orthorhombic SrPb3Sb2O (space group Imm2, #44) was studied in GGA-PBEsol, where its unit cell volume equals 389.9 Å³ and its number of formula units Z equals 2.

alpha-Sn (space group Fd-3m, #227) was studied in GGA-PBEsol, where its unit cell volume equals 279.8 Å³, its number of atoms in the cell equals 8 and its volume per atom equals 34.97 Å³.

Bi2Te3 (space group R-3m) was studied in PBE+D3(BJ), where its unit cell volume (hexagonal axes) equals 504.9 Å³ and its number of atoms in the cell equals 15.

Within r2SCAN+rVV10, tetragonal PbSe (space group I4_1/amd, #141) is found to have a unit cell volume (Z = 24) of 1388 Å³ and a volume per atom of 28.92 Å³.